First-principles data

* NbIr3 (R-3m): PET-OMAD-S (machine-learned potential) directionally averaged linear coefficient of thermal expansion (CTE) at 300 K 6.122 ppm/°C, thermodynamic Grüneisen parameter γth at 300 K 2.070, isobaric heat capacity at 300 K 96.32 J/(mol K), entropy (298.15 K) 135.80 J/(mol K)
* K3Ta(O2)4 (I-42m): r²SCAN constant-volume heat capacity (Cv, 50 K) 67 J/(mol K), constant-volume heat capacity (Cv, 100 K) 132 J/(mol K), constant-volume heat capacity (Cv, 200 K) 202 J/(mol K), constant-volume heat capacity (Cv, 298 K) 238 J/(mol K), constant-volume heat capacity (Cv, 600 K) 278 J/(mol K), constant-volume heat capacity (Cv, 1000 K) 292 J/(mol K)
* C18H12CuS12 (P-1), -0.75% biaxial strain in the (010) plane: PBEsol+DMFT γ 21.67 mJ/(mol K²)
* La3FeBi (R3m), +2% biaxial strain in the (0001) plane: PBEsol+DMFT γ 12.420 mJ/(mol K²)
* Cr8Co (I4/mmm), +1.5% biaxial strain in the (001) plane: PBEsol+DMFT γ 60.192 mJ/(mol K²)
* B2 YMg: r²SCAN E_above_hull 0.0 meV per atom, E_coh 3.03 eV atom⁻¹, D(EF) 1.20 per eV per atom, bare Sommerfeld coefficient 5.64 mJ/(mol K²), D_calc 3.39 g/cm3
* KFeBr3 (Pnma): r2SCAN+U+rVV10 50 K vibrational entropy 33.0 J/(mol K), 100 K vibrational entropy 89.0 J/(mol K), 200 K vibrational entropy 165.0 J/(mol K), 298 K vibrational entropy 213.0 J/(mol K), 600 K vibrational entropy 299.0 J/(mol K), 1000 K vibrational entropy 362.0 J/(mol K)
* InCrF4 (C2/m): r2SCAN+U+rVV10 constant-volume heat capacity (Cv, 50 K) 34.8 J/(mol K), constant-volume heat capacity (Cv, 100 K) 66.6 J/(mol K), constant-volume heat capacity (Cv, 200 K) 106.2 J/(mol K), constant-volume heat capacity (Cv, 298 K) 125.4 J/(mol K), constant-volume heat capacity (Cv, 600 K) 142.8 J/(mol K), constant-volume heat capacity (Cv, 1000 K) 147.0 J/(mol K)
* Mg3Ni6Si2 (Im-3m): r²SCAN E_above_hull 63 meV per atom, E_coh 4.24 eV atom⁻¹, D(EF) 0.46 per eV per atom, bare Sommerfeld coefficient 11.9 mJ/(mol K²), D_calc 5.45 g/cm3
* Ba5Au2Sn (I4/mcm): r²SCAN E_above_hull 27 meV per atom, E_coh 3.21 eV atom⁻¹, D(EF) 0.76 per eV per atom, bare Sommerfeld coefficient 14.24 mJ/(mol K²), D_calc 6.29 g/cm3, formation energy with SOC -0.678 eV atom⁻¹
* LaRuZn4 (Pmma): r²SCAN E_above_hull 43 meV per atom, E_coh 2.96 eV atom⁻¹, D(EF) 0.45 per eV per atom, bare Sommerfeld coefficient 6.30 mJ/(mol K²), D_calc 7.59 g/cm3
* Ca2Ni3CuSi4 (P-4m2): r²SCAN E_above_hull 29 meV per atom, E_coh 4.64 eV atom⁻¹, D(EF) 0.46 per eV per atom, bare Sommerfeld coefficient 10.8 mJ/(mol K²), D_calc 4.74 g/cm3
* amorphous Ge50Sn15S35: r2SCAN+rVV10 (remark: a learned potential made the glass) phonon entropy Sph (T = 300 K) 4.27 k_B per atom, ZPVE 32.2 meV per atom
* LaPt3Ga4 (P4/mmm): r²SCAN E_above_hull 31 meV per atom, E_coh 4.93 eV atom⁻¹, D(EF) 0.48 per eV per atom, bare Sommerfeld coefficient 9.04 mJ/(mol K²), D_calc 11 g/cm3, formation energy with SOC -0.869 eV atom⁻¹
* Mg2Ag3Sn (P2/m): r²SCAN E_above_hull 53 meV per atom, E_coh 2.65 eV atom⁻¹, D(EF) 0.23 per eV per atom, bare Sommerfeld coefficient 3.18 mJ/(mol K²), D_calc 7.13 g/cm3, formation energy with SOC -0.102 eV atom⁻¹
* CrAsTe4 (P2/m): r2SCAN+rVV10 E_above_hull 53 meV per atom, E_coh 2.95 eV atom⁻¹, D(EF) 0.35 per eV per atom, bare Sommerfeld coefficient 5.04 mJ/(mol K²), D_calc 6.55 g/cm3, formation energy with SOC -0.152 eV atom⁻¹
* La3Rh4Pb13 (Pm-3n): r²SCAN E_above_hull 0.0 meV per atom, E_coh 3.95 eV atom⁻¹, D(EF) 0.37 per eV per atom, bare Sommerfeld coefficient 17.6 mJ/(mol K²), D_calc 11.3 g/cm3, formation energy with SOC -0.440 eV atom⁻¹
* CaInSe2 (P4/mmm): GGA-PBEsol lowest zone-centre optic mode frequency (negative when imaginary) 53.39 cm-1, directionally averaged linear coefficient of thermal expansion (CTE) at 300 K 20.61 ppm/°C, in-plane (⊥ c) coefficient of linear thermal expansion at 300 K 20.66 ppm/°C, linear thermal expansivity along c at 300 K 20.51 ppm/°C, thermodynamic Grüneisen parameter γth at 300 K 2.102, isobaric heat capacity at 300 K 101.28 J/(mol K)
* TaNb2MoC4 (Cm), +5.4% shear strain between [100] and [010]: PBEsol+DMFT γ 5.504 mJ/(mol K²)
* BaAgNiAl5 (C2/c): PBEsol+DMFT γ 6.216 mJ/(mol K²)
* Cr2Rh2C (R-3m): r²SCAN E_above_hull 90 meV per atom, E_coh 5.12 eV atom⁻¹, D(EF) 0.72 per eV per atom, bare Sommerfeld coefficient 8.45 mJ/(mol K²), D_calc 9.43 g/cm3
* Ca5Ni9P7 (P-6): r²SCAN E_above_hull 75 meV per atom, E_coh 4.46 eV atom⁻¹, D(EF) 0.60 per eV per atom, bare Sommerfeld coefficient 29.4 mJ/(mol K²), D_calc 4.85 g/cm3
* CsC6 (P6/mmm): r2SCAN, harmonic, at constant volume harmonic vibrational heat capacity at 298 K calculated with r2SCAN 79.1 J/(mol K)
* CaLa3S4 (Pm-3m): r2SCAN+rVV10 E_above_hull 38 meV per atom, E_coh 5.83 eV atom⁻¹, D(EF) 0.42 per eV per atom, bare Sommerfeld coefficient 8.00 mJ/(mol K²), D_calc 4.90 g/cm3